First-principles data

r2SCAN shifted to the HSE06 gap predicts that CaNb10O18 [Pc] has a refractive index at 589 nm (at 52° from c) of 3.83, a refractive index at 589 nm (along b) of 3.36 and a refractive index at 589 nm (at 31° from a) of 4.14.
r2SCAN+U shifted to the HSE06 gap predicts that NiGeTaO6 [#102] has a refractive index at 589 nm (across c) of 3.18 and a refractive index at 589 nm (along c) of 2.72.
r2SCAN shifted to the HSE06 gap gives GdTaO4 [#13] a refractive index at 589 nm (at 15° from c) of 2.04, a refractive index at 589 nm (along b) of 2.06 and a refractive index at 589 nm (at 21° from a) of 2.16.
r2SCAN shifted to the HSE06 gap predicts that K2Cd2IrO6 [C2/m] has a refractive index at 589 nm (along b) of 3.71, a refractive index at 589 nm (nearly perpendicular to the ab plane) of 2.27 and a refractive index at 589 nm (at 3° from a) of 3.94.
r2SCAN shifted to the HSE06 gap gives ε-Lu2S3 a refractive index at 589 nm (across c) of 2.50 and a refractive index at 589 nm (along c) of 2.48.
r2SCAN shifted to the HSE06 gap predicts that AgTiVO5 [#15] has a refractive index at 589 nm (nearly perpendicular to the bc plane) of 2.37, a refractive index at 589 nm (along b) of 2.40 and a refractive index at 589 nm (at 4° from c) of 2.58.
r2SCAN+U shifted to the HSE06 gap predicts that LiMgVF6 [#102] has a refractive index at 589 nm (across c) of 1.47 and a refractive index at 589 nm (along c) of 1.49.
r2SCAN+rVV10 shifted to the HSE06 gap predicts that KSnBr3 [#63] has a refractive index at 589 nm (along a) of 2.23, a refractive index at 589 nm (along b) of 2.20 and a refractive index at 589 nm (along c) of 2.36.
r2SCAN shifted to the HSE06 gap predicts that Rb2PdF6 [P63mc] has a refractive index at 589 nm (across c) of 1.64 and a refractive index at 589 nm (along c) of 1.62.
r2SCAN+rVV10 shifted to the HSE06 gap predicts that C13H12N4O3S [#11] has a refractive index at 589 nm (along b) of 1.54, a refractive index at 589 nm (at 43° from a) of 1.98 and a refractive index at 589 nm (at 35° from c) of 2.75.
r2SCAN+rVV10 shifted to the HSE06 gap gives CsCuS3 [#15] a refractive index at 589 nm (along b) of 2.54, a refractive index at 589 nm (at 23° from c) of 2.56 and a refractive index at 589 nm (at 52° from a) of 3.21.
r2SCAN shifted to the HSE06 gap + SOC gives Bi2Ti2O7 [#12] a refractive index at 589 nm (along b) of 2.32, a refractive index at 589 nm (at 38° from a) of 2.34 and a refractive index at 589 nm (at 31° from c) of 2.39.
r2SCAN+rVV10 shifted to the HSE06 gap predicts that CsYFeS3 [P21/m] has a refractive index at 589 nm (at 27° from a) of 2.04 and a refractive index at 589 nm (at 47° from b) of 2.31.
r2SCAN+rVV10 shifted to the HSE06 gap gives Li2Tl2PaSe4 [#12] a refractive index at 589 nm (at 20° from a) of 2.67, a refractive index at 589 nm (nearly perpendicular to the ac plane) of 2.72 and a refractive index at 589 nm (at 40° from c) of 2.92.
r2SCAN shifted to the HSE06 gap + SOC gives LiScI4 [#12] a refractive index at 589 nm (at 59° from c) of 2.23, a refractive index at 589 nm (along b) of 2.37 and a refractive index at 589 nm (at 31° from a) of 2.42.
r2SCAN+U shifted to the HSE06 gap predicts that Cr2Ti6O15 [#2] has a refractive index at 589 nm (at 21° from b) of 2.41, a refractive index at 589 nm (at 52° from c) of 2.47 and a refractive index at 589 nm (at 39° from c) of 2.57.
r2SCAN shifted to the HSE06 gap + SOC predicts that TlAgB2Br8 [#148] has a refractive index at 589 nm (across c) of 2.07 and a refractive index at 589 nm (along c) of 2.06.
r2SCAN+rVV10 shifted to the HSE06 gap gives ordered PbBr0.5Cl1.5 [#156] a refractive index at 589 nm (across c) of 2.19 and a refractive index at 589 nm (along c) of 2.07.
r2SCAN+rVV10 shifted to the HSE06 gap gives HgC4N2H4Br2 [#12] a refractive index at 589 nm (nearly perpendicular to the ab plane) of 1.92, a refractive index at 589 nm (along b) of 1.96 and a refractive index at 589 nm (at 6° from a) of 2.17.
r2SCAN shifted to the HSE06 gap + SOC predicts that Sr2LaPaO6 [#14] has a refractive index at 589 nm (nearly perpendicular to the ab plane) of 1.91, a refractive index at 589 nm (along b) of 1.93 and a refractive index at 589 nm (at 4° from a) of 1.93.
r2SCAN+rVV10 shifted to the HSE06 gap gives RbInPu2Br8 [#10] a refractive index at 589 nm (at 32° from a) of 1.83, a refractive index at 589 nm (along b) of 1.90 and a refractive index at 589 nm (at 32° from c) of 1.99.
r2SCAN shifted to the HSE06 gap predicts that CaAg2F8 [I422] has a refractive index at 589 nm (across c) of 1.70 and a refractive index at 589 nm (along c) of 1.87.
r2SCAN shifted to the HSE06 gap gives K2YPuO4 [#10] a refractive index at 589 nm (nearly perpendicular to the ab plane) of 1.85, a refractive index at 589 nm (at 6° from a) of 2.00 and a refractive index at 589 nm (along b) of 2.07.
r2SCAN shifted to the HSE06 gap gives RaIr4S8 [C2/m] a refractive index at 589 nm (along b) of 3.79, a refractive index at 589 nm (at 7° from c) of 3.80 and a refractive index at 589 nm (nearly perpendicular to the bc plane) of 4.10.
r2SCAN+U+rVV10 shifted to the HSE06 gap gives MoN2F4 [#2] a refractive index at 589 nm (at 56° from c) of 1.47, a refractive index at 589 nm (at 22° from a) of 1.67 and a refractive index at 589 nm (at 32° from b) of 1.75.
r2SCAN shifted to the HSE06 gap + SOC predicts that Bi2CdO2Se2 [#137] has a refractive index at 589 nm (across c) of 3.92 and a refractive index at 589 nm (along c) of 3.41.
r2SCAN shifted to the HSE06 gap gives Na2In2SiS6 [#9] a refractive index at 589 nm (along b) of 2.14, a refractive index at 589 nm (perpendicular to the bc plane) of 2.18 and a refractive index at 589 nm (along c) of 2.20.
r2SCAN shifted to the HSE06 gap gives SrIrF5 [#15] a refractive index at 589 nm (along b) of 1.54, a refractive index at 589 nm (perpendicular to the bc plane) of 1.56 and a refractive index at 589 nm (along c) of 1.68.
r2SCAN shifted to the HSE06 gap gives YCm3(PO4)4 [#8] a refractive index at 589 nm (at 41° from c) of 1.72, a refractive index at 589 nm (along b) of 1.73 and a refractive index at 589 nm (at 49° from a) of 1.79.
r2SCAN shifted to the HSE06 gap predicts that Ba8Cr3N8 [#12] has a refractive index at 589 nm (at 42° from a) of 2.64, a refractive index at 589 nm (at 27° from c) of 2.82 and a refractive index at 589 nm (at 12° from b) of 3.03.
r2SCAN+U shifted to the HSE06 gap predicts that AgFeO2 [#15] has a refractive index at 589 nm (along b) of 2.63, a refractive index at 589 nm (nearly perpendicular to the bc plane) of 2.64 and a refractive index at 589 nm (at 4° from c) of 2.79.
r2SCAN shifted to the HSE06 gap predicts that LiSn(PO4)(OH) [#2] has a refractive index at 589 nm (at 42° from a) of 1.76, a refractive index at 589 nm (at 22° from c) of 1.78 and a refractive index at 589 nm (at 52° from a) of 1.82.